Simulation summary

formula  symmetry  case  functional  remark  result
LiScPuCl6  No. 163  -  r2SCAN+U  -  total magnetic moment per atom 0.7 μB per atom
Y3PbC  No. 221  -  r2SCAN, at 300 K with vibrations  -  phonon-corrected volume V at 300 K from the r2SCAN meta-GGA 23.88 Å3/atom
ordered Mg0.5Zn0.5S  No. 26  valence-band holes  HSE06 + spin-orbit coupling  -  peak τ-scaled power factor σS²/τ at 300 K under the constraint abs(S) ≥ 100 μV K⁻¹ 13 ×10¹⁰ W/(m K² s)
LaTiPt2Al  No. 119  cell parameters taken from SrTiPt2Al  PBEsol  -  intrinsic resistivity at 300 K 79 micro-ohm cm
amorphous Si90Sc10 oxide  -  -  HSE06  a learned potential made the glass  computed electronic band gap taking tail states into account 5.983 eV
ordered Ta1.5Nb1.5W  No. 44  -  SCAN  -  density of states within about 0.2 eV of the Fermi energy 1.054 states/eV per atom
Na2Se2O7  No. 2  -  r2SCAN  -  bulk/shear modulus ratio 1.88; longitudinal acoustic velocity 3.86 km/s; v_t 2.15 km/s; mean sound velocity v_m 2.40 km/s; T_D 296 K; theoretical minimum κ_L 0.78 W/mK
Ba2PdPt3In4  No. 115  -  r2SCAN  -  Ba 5d partial density of states at the Fermi level per eV per Ba atom 0.53; Pd 4d partial density of states at the Fermi level per eV per Pd atom 0.22; Pt 5d partial density of states at the Fermi level per eV per Pt atom 0.29; In 5s partial density of states at the Fermi level per eV per In atom 0.089; In 5p partial density of states at the Fermi level per eV per In atom 0.64
Si3C  No. 115  -  r2SCAN  -  V_zz at the C nucleus -1.05 ×10²¹ V/m²; EFG asymmetry parameter η at the C site 0.00
K2Na2TiTe4  C222  -1% biaxial strain in the (100) plane  PBEsol  -  E_strain 0.351 meV atom⁻¹; average in-plane stress (tensile positive) -0.150 GPa
C14H17N3O4  P-1  -  r2SCAN+rVV10  -  E_above_hull 213 meV atom⁻¹; energy of cohesion 4.81 eV per atom; crystallographic density D_x 1.50 g/cm3
K2RuONI5  No. 62  -  HSE06  -  computed E_gap 2.2 eV